DFT results

| Compound | Space group | Theory | Result |
|---|---|---|---|
| orthorhombic Ba2Au3In5 | Ibam, orthorhombic | r²SCAN | principal component of the electric field gradient at the barium site 4.07 ×10²¹ V/m²; η_Q(Ba) 0.12; absolute value of the nuclear quadrupole coupling constant of barium 23.2 MHz; highest pure quadrupole resonance frequency of barium 11.6 MHz |
| hexagonal Ta4AlSiC2 | P-6m2, hexagonal | r²SCAN | principal component of the electric field gradient at the aluminum site -4.03 ×10²¹ V/m²; η_Q(Al) 0.00; absolute value of the nuclear quadrupole coupling constant of aluminum 14.3 MHz; highest pure quadrupole resonance frequency of aluminum 4.28 MHz; principal component of the electric field gradient at the silicon site -4.86 ×10²¹ V/m²; η_Q(Si) 0.00 |
| tetragonal LaIrAl3 | I4mm, tetragonal | r²SCAN | principal component of the electric field gradient at the lanthanum site 10.6 ×10²¹ V/m²; η_Q(La) 0.00; absolute value of the nuclear quadrupole coupling constant of lanthanum 52.6 MHz; highest pure quadrupole resonance frequency of lanthanum 11.3 MHz |
| rhombohedral BTe | R-3m, rhombohedral | r2SCAN+rVV10 | principal component of the electric field gradient at the boron site -1.80 ×10²¹ V/m²; η_Q(B) 0.00; absolute value of the nuclear quadrupole coupling constant of boron 1.77 MHz; highest pure quadrupole resonance frequency of boron 0.884 MHz; principal component of the electric field gradient at the tellurium site -33.1 ×10²¹ V/m²; η_Q(Te) 0.00 |
| tetragonal Sc2CoRh | P4/mmm, tetragonal | r²SCAN | principal component of the electric field gradient at the scandium site -0.12 ×10²¹ V/m²; η_Q(Sc) 0.00; absolute value of the nuclear quadrupole coupling constant of scandium 0.637 MHz; highest pure quadrupole resonance frequency of scandium 0.137 MHz; principal component of the electric field gradient at the cobalt site 0.45 ×10²¹ V/m²; η_Q(Co) 0.00 |
| hexagonal RhCu6Zn | P-6m2, hexagonal | r²SCAN | principal component of the electric field gradient at the rhodium site 1.74 ×10²¹ V/m²; η_Q(Rh) 0.00; principal component of the electric field gradient at the zinc site 0.63 ×10²¹ V/m²; η_Q(Zn) 0.00; absolute value of the nuclear quadrupole coupling constant of zinc 1.86 MHz; highest pure quadrupole resonance frequency of zinc 0.558 MHz |
| SrY2PtO5 | P4/mbm | r²SCAN | principal component of the electric field gradient at the strontium site -2.26 ×10²¹ V/m²; η_Q(Sr) 0.00; absolute value of the nuclear quadrupole coupling constant of strontium 16.6 MHz; highest pure quadrupole resonance frequency of strontium 2.77 MHz; principal component of the electric field gradient at the yttrium site 4.63 ×10²¹ V/m²; η_Q(Y) 0.22 |
| tetragonal NiIr2Ga3 | P4/mmm, tetragonal | r²SCAN | principal component of the electric field gradient at the nickel site -2.84 ×10²¹ V/m²; η_Q(Ni) 0.00; absolute value of the nuclear quadrupole coupling constant of nickel 11.1 MHz; highest pure quadrupole resonance frequency of nickel 5.57 MHz |
| monoclinic CaY4S4 | C2/m, monoclinic | r²SCAN | principal component of the electric field gradient at the calcium site -0.52 ×10²¹ V/m²; η_Q(Ca) 0.16; absolute value of the nuclear quadrupole coupling constant of calcium 0.514 MHz; highest pure quadrupole resonance frequency of calcium 0.110 MHz |
| tetragonal HfMn2B2 | I4/mmm, tetragonal | r²SCAN | principal component of the electric field gradient at the hafnium site -14.0 ×10²¹ V/m²; η_Q(Hf) 0.00; absolute value of the nuclear quadrupole coupling constant of hafnium 1143 MHz; highest pure quadrupole resonance frequency of hafnium 245 MHz; principal component of the electric field gradient at the manganese site 4.01 ×10²¹ V/m²; η_Q(Mn) 0.00 |
| hexagonal NdP3O9·3H2O | P-6, hexagonal | r²SCAN | principal component of the electric field gradient at the hydrogen site 4.06 ×10²¹ V/m²; η_Q(H) 0.13; absolute value of the nuclear quadrupole coupling constant of hydrogen 0.280 MHz; highest pure quadrupole resonance frequency of hydrogen 0.219 MHz; principal component of the electric field gradient at the phosphorus site -8.02 ×10²¹ V/m²; η_Q(P) 0.81 |
| monoclinic Sr2AgSn2 | C2/m, monoclinic | r²SCAN | principal component of the electric field gradient at the silver site 7.24 ×10²¹ V/m²; η_Q(Ag) 0.32 |